Calculated properties

[VASP (PBEsol with hybrid band edges)] beryllium-doped GaAs with a dopant concentration of 10^18.5 cm⁻³, annealed at 550 °C after growth at 550 °C, an anion share of 0.52 and a hydrogen partial pressure of 10^−1 bar: log10 of the p-type carrier density in 1/cm³ = 18.50, log₁₀(compensating charge density/cm⁻³) = 13.36, dopant supersaturation = -0.317 eV
[GW (G0W0 from LDA)] sphalerite-type CdTe: calculated direct gap Eg,dir = 1.146 eV [expt.: band gap 1.5 eV (zinc blende)]
[the Bethe-Salpeter equation (on r2SCAN's bands)] SbOCl [P2_1/m]: lowest singlet exciton binding energy from the Bethe–Salpeter equation = 0.335 eV, splitting between the lowest singlet and the lowest bright exciton = 0.000 meV
[r²SCAN] EuAgSb [P6_3/mmc]: theoretical density = 7.80 g cm⁻³, energy above the lowest-energy combination of other phases = -68 meV per atom, atomization energy per atom = 3.39 eV per atom, D(EF) = 0.13 per eV per atom
[PBE] full-Heusler Sr2AuBi: theoretical density = 7.50 g cm⁻³, energy above the lowest-energy combination of other phases = -23 meV per atom, atomization energy per atom = 3.06 eV per atom
[r2SCAN+rVV10] CsZnCl3 [Amm2]: total magnetic moment per atom = 0.00 Bohr magnetons per atom
[HSEsol] GeSiN2O (100) surface [P2_1], 14.4-Å-thick slab: surface electron affinity (EA) = 3.26 eV
[r2SCAN+rVV10] Tc4O11F6 [P-1]: average volume per atom = 12.7 Å³ per atom
[HSE06] K3Cu3Ta2S8 [C2/c]: calculated minimum direct energy gap = 3.32 eV
[r²SCAN] K2FeH5 [C2/m]: average volume per atom = 13.6 Å³ per atom
[PBEsol] YSc2In2N5 [Imm2]: E_form = -1.09 eV per atom
[r2SCAN+U+rVV10] WSiI2Cl5 [P2_1/m]: theoretical density = 3.68 g cm⁻³
[HSE06] BiGeSbO6 [P312]: average volume per atom = 12.7 Å³ per atom
[r2SCAN+U] SrAcCrO4 [I4mm]: calculated electronic band gap = 2.73 eV
[PBE] Hf4Mo3Pt [Im-3m]: E_form = -0.30 eV per atom
[r²SCAN] K2NbO3(OH) [Fdd2]: total magnetic moment per atom = 0.00 Bohr magnetons per atom